Within DFT-r2SCAN, NaCl-type hafnium(IV) carbide is found to have an exothermicity of the reaction with Mg(s) of 0.00 eV per Mg atom and a relative mass increase Δm/m_0 for the first Mg uptake step of 0.0 %.

Within DFT-r2SCAN, a (100)-oriented Pt₅GaP surface (space group P4/mmm) (top layer half a layer of Pt₂Ga, then Pt₃P) is found to have a surface energy σ of 1.69 J m⁻².